First-principles data

Cs2HgAlBr5 [I4mm] | r²SCAN+rVV10 shifted to the HSE06 gap | refractive index in the long-wavelength limit 1.92 | electronic part of the relative permittivity (ε_el) 3.68 | 589 nm refractive index 1.98 | long-wavelength Δn 0.019 | birefringence value (Δn) at λ = 589 nm 0.019 | Abbe value 20
Mg5Ni3O8 [R-3m] | r²SCAN+U shifted to the HSE06 gap | refractive index in the long-wavelength limit 1.83 | electronic part of the relative permittivity (ε_el) 3.36 | 589 nm refractive index 1.86 | long-wavelength Δn 0.005 | birefringence value (Δn) at λ = 589 nm 0.007 | Abbe value 46
K₂As₃ [Fmmm] | r²SCAN+rVV10 shifted to the HSE06 gap | refractive index in the long-wavelength limit 2.94 | electronic part of the relative permittivity (ε_el) 8.63 | 589 nm refractive index 1.48 | long-wavelength Δn 1.196 | birefringence value (Δn) at λ = 589 nm 1.046 | E_onset (direct absorption, α = 1/μm) 0.88 eV
Rb₂Co(H₂P₂O₇)₂·2H₂O [P-1] | r²SCAN+U shifted to the HSE06 gap | refractive index in the long-wavelength limit 1.53 | electronic part of the relative permittivity (ε_el) 2.34 | 589 nm refractive index 1.54 | long-wavelength Δn 0.044 | birefringence value (Δn) at λ = 589 nm 0.045 | Abbe value 81
CdSrRbCl₅ [C2/c] | r²SCAN+rVV10 shifted to the HSE06 gap | refractive index in the long-wavelength limit 1.62 | electronic part of the relative permittivity (ε_el) 2.61 | 589 nm refractive index 1.64 | long-wavelength Δn 0.022 | birefringence value (Δn) at λ = 589 nm 0.023 | Abbe value 42
Au₂PbF₈ [I422] | r²SCAN shifted to the HSE06 gap | refractive index in the long-wavelength limit 1.71 | electronic part of the relative permittivity (ε_el) 2.93 | 589 nm refractive index 1.75 | long-wavelength Δn 0.116 | birefringence value (Δn) at λ = 589 nm 0.128 | Abbe value 29
C₁₀H₈BrN [P2₁/c] | r²SCAN+rVV10 shifted to the HSE06 gap | refractive index in the long-wavelength limit 1.95 | electronic part of the relative permittivity (ε_el) 3.81 | 589 nm refractive index 2.06 | long-wavelength Δn 0.376 | birefringence value (Δn) at λ = 589 nm 0.454 | Abbe value 9.5
KLi4NbO5 [P-1] | r²SCAN shifted to the HSE06 gap | refractive index in the long-wavelength limit 1.83 | electronic part of the relative permittivity (ε_el) 3.35 | 589 nm refractive index 1.86 | long-wavelength Δn 0.043 | birefringence value (Δn) at λ = 589 nm 0.050 | Abbe value 37
Na2InUCl8 [P2/m] | r²SCAN+U shifted to the HSE06 gap | refractive index in the long-wavelength limit 1.76 | electronic part of the relative permittivity (ε_el) 3.10 | 589 nm refractive index 1.72 | long-wavelength Δn 0.085 | birefringence value (Δn) at λ = 589 nm 0.191 | E_onset (direct absorption, α = 1/μm) 1.64 eV
Ga₂CuNaSe₄ [I-4] | r²SCAN shifted to the HSE06 gap | refractive index in the long-wavelength limit 2.53 | electronic part of the relative permittivity (ε_el) 6.41 | 589 nm refractive index 2.89 | long-wavelength Δn 0.056 | birefringence value (Δn) at λ = 589 nm 0.162 | E_onset (direct absorption, α = 1/μm) 1.93 eV
BaNi2S4 [P21/m] | r²SCAN shifted to the HSE06 gap | refractive index in the long-wavelength limit 2.85 | electronic part of the relative permittivity (ε_el) 8.10 | 589 nm refractive index 3.46 | long-wavelength Δn 0.312 | birefringence value (Δn) at λ = 589 nm 0.797 | E_onset (direct absorption, α = 1/μm) 2.16 eV
CrRbP₂Se₆S [C2] | r²SCAN+rVV10 shifted to the HSE06 gap | refractive index in the long-wavelength limit 2.50 | electronic part of the relative permittivity (ε_el) 6.24 | 589 nm refractive index 2.76 | long-wavelength Δn 0.175 | birefringence value (Δn) at λ = 589 nm 0.281 | E_onset (direct absorption, α = 1/μm) 2.50 eV
Au₂ZnF₈ [C2/m] | r²SCAN+rVV10 shifted to the HSE06 gap | refractive index in the long-wavelength limit 1.74 | electronic part of the relative permittivity (ε_el) 3.02 | 589 nm refractive index 1.77 | long-wavelength Δn 0.278 | birefringence value (Δn) at λ = 589 nm 0.304 | Abbe value 30
YCsTe₂ [R-3m] | r²SCAN shifted to the HSE06 gap+SOC | refractive index in the long-wavelength limit 2.45 | electronic part of the relative permittivity (ε_el) 6.02 | 589 nm refractive index 2.76 | long-wavelength Δn 0.103 | birefringence value (Δn) at λ = 589 nm 0.207 | E_onset (direct absorption, α = 1/μm) 2.57 eV
thallium hexafluorophosphate (TlPF₆) [R-3] | r²SCAN shifted to the HSE06 gap+SOC | refractive index in the long-wavelength limit 1.55 | electronic part of the relative permittivity (ε_el) 2.39 | 589 nm refractive index 1.56 | long-wavelength Δn 0.014 | birefringence value (Δn) at λ = 589 nm 0.015 | Abbe value 53
In₂ScK₃O₆ [C2/m] | r²SCAN shifted to the HSE06 gap | refractive index in the long-wavelength limit 1.86 | electronic part of the relative permittivity (ε_el) 3.47 | 589 nm refractive index 1.90 | long-wavelength Δn 0.083 | birefringence value (Δn) at λ = 589 nm 0.092 | Abbe value 34
IrKF₅ [C2/c] | r²SCAN shifted to the HSE06 gap | refractive index in the long-wavelength limit 1.64 | electronic part of the relative permittivity (ε_el) 2.68 | 589 nm refractive index 1.68 | long-wavelength Δn 0.017 | birefringence value (Δn) at λ = 589 nm 0.033 | E_onset (direct absorption, α = 1/μm) 2.53 eV
Ag₃CsF₆ [P1] | r²SCAN shifted to the HSE06 gap | refractive index in the long-wavelength limit 2.25 | electronic part of the relative permittivity (ε_el) 5.08 | 589 nm refractive index 2.98 | long-wavelength Δn 0.748 | birefringence value (Δn) at λ = 589 nm 1.621 | E_onset (direct absorption, α = 1/μm) 2.21 eV
orthorhombic bismuth tantalate | r²SCAN shifted to the HSE06 gap | refractive index in the long-wavelength limit 2.23 | electronic part of the relative permittivity (ε_el) 4.96 | 589 nm refractive index 2.29 | long-wavelength Δn 0.032 | birefringence value (Δn) at λ = 589 nm 0.037 | Abbe value 26
VCuCs₂Cl₆ [P-3m1] | r²SCAN+U+rVV10 shifted to the HSE06 gap | refractive index in the long-wavelength limit 1.88 | electronic part of the relative permittivity (ε_el) 3.53 | 589 nm refractive index 1.74 | long-wavelength Δn 0.155 | birefringence value (Δn) at λ = 589 nm 0.563 | E_onset (direct absorption, α = 1/μm) 1.79 eV
YLaK₂S₄ [P2/m] | r²SCAN+rVV10 shifted to the HSE06 gap | refractive index in the long-wavelength limit 2.14 | electronic part of the relative permittivity (ε_el) 4.59 | 589 nm refractive index 2.24 | long-wavelength Δn 0.109 | birefringence value (Δn) at λ = 589 nm 0.136 | Abbe value 15
BiSrBaSbO₆ [P-1] | r²SCAN shifted to the HSE06 gap+SOC | refractive index in the long-wavelength limit 2.17 | electronic part of the relative permittivity (ε_el) 4.70 | 589 nm refractive index 2.27 | long-wavelength Δn 0.028 | birefringence value (Δn) at λ = 589 nm 0.033 | Abbe value 15
Li₅SbS [P4/mmm] | r²SCAN shifted to the HSE06 gap | refractive index in the long-wavelength limit 2.48 | electronic part of the relative permittivity (ε_el) 6.14 | 589 nm refractive index 2.71 | long-wavelength Δn 0.029 | birefringence value (Δn) at λ = 589 nm 0.057 | E_onset (direct absorption, α = 1/μm) 2.60 eV
YSm₂Na₃S₆ [C2/m] | r²SCAN shifted to the HSE06 gap | refractive index in the long-wavelength limit 2.22 | electronic part of the relative permittivity (ε_el) 4.94 | 589 nm refractive index 2.33 | long-wavelength Δn 0.116 | birefringence value (Δn) at λ = 589 nm 0.144 | Abbe value 15